{"formula": "CuScSnS4", "sg": "Imma", "case": "at 300 K", "xc": "r2SCAN", "lattice thermal conductivity within one 100 nm grain (a) [W/(m K)]": 2.6, "lattice thermal conductivity within one 100 nm grain (b) [W/(m K)]": 2.5, "lattice thermal conductivity within one 100 nm grain (c) [W/(m K)]": 2.1}
{"formula": "Mg2Ga2Se4S", "sg": "P-3m1", "case": "at 300 K", "xc": "r²SCAN+rVV10", "lattice thermal conductivity within one 100 nm grain (a) [W/(m K)]": 4.4, "lattice thermal conductivity within one 100 nm grain (b) [W/(m K)]": 4.4, "lattice thermal conductivity within one 100 nm grain (c) [W/(m K)]": 0.57}
{"formula": "orthorhombic Ni2PdO4", "sg": "Cmmm, no. 65", "case": "absolute temperature 600 K", "xc": "r²SCAN+U", "lattice thermal conductivity within one 100 nm grain (a) [W/(m K)]": 3.4, "lattice thermal conductivity within one 100 nm grain (b) [W/(m K)]": 3.6, "lattice thermal conductivity within one 100 nm grain (c) [W/(m K)]": 9.9}
{"formula": "rhombohedral ZnIn2SnO6", "sg": "R3, no. 146", "case": "absolute temperature 300 K", "xc": "r2SCAN", "lattice thermal conductivity within one 100 nm grain (a) [W/(m K)]": 4.3, "lattice thermal conductivity within one 100 nm grain (b) [W/(m K)]": 4.3, "lattice thermal conductivity within one 100 nm grain (c) [W/(m K)]": 4.0}
{"formula": "orthorhombic PdSnS", "sg": "Pca21, no. 29", "case": "absolute temperature 300 K", "xc": "r2SCAN", "lattice thermal conductivity within one 100 nm grain (a) [W/(m K)]": 5.5, "lattice thermal conductivity within one 100 nm grain (b) [W/(m K)]": 4.3, "lattice thermal conductivity within one 100 nm grain (c) [W/(m K)]": 6.3}
{"formula": "orthorhombic ordered Cd0.5Zn0.5S", "sg": "Pmc21, no. 26", "case": "absolute temperature 300 K", "xc": "r2SCAN", "lattice thermal conductivity within one 100 nm grain (a) [W/(m K)]": 6.0, "lattice thermal conductivity within one 100 nm grain (b) [W/(m K)]": 4.2, "lattice thermal conductivity within one 100 nm grain (c) [W/(m K)]": 4.4}
{"formula": "hexagonal Ba3CaFe2O9", "sg": "P63/mmc, no. 194", "case": "absolute temperature 600 K", "xc": "r²SCAN+U", "lattice thermal conductivity within one 100 nm grain (a) [W/(m K)]": 1.3, "lattice thermal conductivity within one 100 nm grain (b) [W/(m K)]": 1.3, "lattice thermal conductivity within one 100 nm grain (c) [W/(m K)]": 1.6}
{"formula": "orthorhombic NaSi2N3", "sg": "Cmc21, no. 36", "case": "absolute temperature 600 K", "xc": "r2SCAN", "lattice thermal conductivity within one 100 nm grain (a) [W/(m K)]": 9.3, "lattice thermal conductivity within one 100 nm grain (b) [W/(m K)]": 9.5, "lattice thermal conductivity within one 100 nm grain (c) [W/(m K)]": 11}
{"formula": "orthorhombic DyAsSe", "sg": "Pnma, no. 62", "case": "absolute temperature 300 K", "xc": "r2SCAN", "remark": "metallic, and in good metals electrons carry most of the heat; the lattice part leaves out scattering by electrons, so may be too high", "lattice thermal conductivity within one 100 nm grain (a) [W/(m K)]": 1.9, "lattice thermal conductivity within one 100 nm grain (b) [W/(m K)]": 6.3, "lattice thermal conductivity within one 100 nm grain (c) [W/(m K)]": 5.3}
{"formula": "LaBiAl2O6", "sg": "Imm2", "case": "at 600 K", "xc": "r2SCAN", "lattice thermal conductivity within one 100 nm grain (a) [W/(m K)]": 2.6, "lattice thermal conductivity within one 100 nm grain (b) [W/(m K)]": 2.5, "lattice thermal conductivity within one 100 nm grain (c) [W/(m K)]": 2.3}
{"formula": "orthorhombic CeCrS3", "sg": "Pnma, no. 62", "case": "absolute temperature 600 K", "xc": "r2SCAN", "lattice thermal conductivity within one 100 nm grain (a) [W/(m K)]": 1.1, "lattice thermal conductivity within one 100 nm grain (b) [W/(m K)]": 3.2, "lattice thermal conductivity within one 100 nm grain (c) [W/(m K)]": 1.3}
{"formula": "orthorhombic MgZnSnO4", "sg": "Imma, no. 74", "case": "absolute temperature 600 K", "xc": "r2SCAN", "lattice thermal conductivity within one 100 nm grain (a) [W/(m K)]": 5.3, "lattice thermal conductivity within one 100 nm grain (b) [W/(m K)]": 6.5, "lattice thermal conductivity within one 100 nm grain (c) [W/(m K)]": 4.7}
{"formula": "In3AlO6", "sg": "R-3", "case": "at 300 K", "xc": "r2SCAN", "lattice thermal conductivity within one 100 nm grain (a) [W/(m K)]": 6.5, "lattice thermal conductivity within one 100 nm grain (b) [W/(m K)]": 6.5, "lattice thermal conductivity within one 100 nm grain (c) [W/(m K)]": 5.2}
{"formula": "orthorhombic MoGe2", "case": "absolute temperature 600 K", "xc": "r2SCAN", "remark": "metallic, and in good metals electrons carry most of the heat; the lattice part leaves out scattering by electrons, so may be too high", "lattice thermal conductivity within one 100 nm grain (a) [W/(m K)]": 6.1, "lattice thermal conductivity within one 100 nm grain (b) [W/(m K)]": 6.7, "lattice thermal conductivity within one 100 nm grain (c) [W/(m K)]": 5.6}
{"formula": "hexagonal YTa7O19", "sg": "P-6c2, no. 188", "case": "absolute temperature 300 K", "xc": "r2SCAN", "lattice thermal conductivity within one 100 nm grain (a) [W/(m K)]": 1.5, "lattice thermal conductivity within one 100 nm grain (b) [W/(m K)]": 1.5, "lattice thermal conductivity within one 100 nm grain (c) [W/(m K)]": 2.1}
{"formula": "BaB2S6", "sg": "Cmce", "case": "at 600 K", "xc": "r2SCAN", "lattice thermal conductivity within one 100 nm grain (a) [W/(m K)]": 1.3, "lattice thermal conductivity within one 100 nm grain (b) [W/(m K)]": 1.1, "lattice thermal conductivity within one 100 nm grain (c) [W/(m K)]": 0.30}
{"formula": "Rb2UO4", "sg": "I4/mmm", "case": "at 600 K", "xc": "r2SCAN", "lattice thermal conductivity within one 100 nm grain (a) [W/(m K)]": 2.0, "lattice thermal conductivity within one 100 nm grain (b) [W/(m K)]": 2.0, "lattice thermal conductivity within one 100 nm grain (c) [W/(m K)]": 0.86}
{"formula": "Ca3GaAs3", "sg": "Pnma", "case": "at 300 K", "xc": "r2SCAN", "lattice thermal conductivity within one 100 nm grain (a) [W/(m K)]": 1.2, "lattice thermal conductivity within one 100 nm grain (b) [W/(m K)]": 2.5, "lattice thermal conductivity within one 100 nm grain (c) [W/(m K)]": 1.0}
{"formula": "monoclinic Ca2RhTiO6", "sg": "P21/c, no. 14", "case": "absolute temperature 600 K", "xc": "r2SCAN", "lattice thermal conductivity within one 100 nm grain (a) [W/(m K)]": 2.7, "lattice thermal conductivity within one 100 nm grain (b) [W/(m K)]": 2.8, "lattice thermal conductivity within one 100 nm grain (c) [W/(m K)]": 3.0}
{"formula": "rosiaite-type MnSb2O6", "case": "absolute temperature 300 K", "xc": "r²SCAN+U", "lattice thermal conductivity within one 100 nm grain (a) [W/(m K)]": 7.9, "lattice thermal conductivity within one 100 nm grain (b) [W/(m K)]": 7.9, "lattice thermal conductivity within one 100 nm grain (c) [W/(m K)]": 4.0}
{"formula": "trigonal MnAs2O6", "sg": "P-31m, no. 162", "case": "absolute temperature 300 K", "xc": "r²SCAN+U", "lattice thermal conductivity within one 100 nm grain (a) [W/(m K)]": 12, "lattice thermal conductivity within one 100 nm grain (b) [W/(m K)]": 12, "lattice thermal conductivity within one 100 nm grain (c) [W/(m K)]": 4.6}
{"formula": "trigonal Li3CeSb2", "sg": "P-3m1, no. 164", "case": "absolute temperature 300 K", "xc": "r2SCAN", "lattice thermal conductivity within one 100 nm grain (a) [W/(m K)]": 3.5, "lattice thermal conductivity within one 100 nm grain (b) [W/(m K)]": 3.5, "lattice thermal conductivity within one 100 nm grain (c) [W/(m K)]": 2.5}
{"formula": "BeSeO3·H2O", "sg": "P212121", "case": "at 300 K", "xc": "r2SCAN", "lattice thermal conductivity within one 100 nm grain (a) [W/(m K)]": 1.3}
{"formula": "BiAlO3", "sg": "Pmc21", "case": "at 300 K", "xc": "r2SCAN", "lattice thermal conductivity within one 100 nm grain (a) [W/(m K)]": 4.4, "lattice thermal conductivity within one 100 nm grain (b) [W/(m K)]": 2.6, "lattice thermal conductivity within one 100 nm grain (c) [W/(m K)]": 2.4}